Calculated properties

[r2SCAN] Na2LiTaNb2O6 (P63/mmc): unit-cell volume (24 atoms) = 249.8 Å³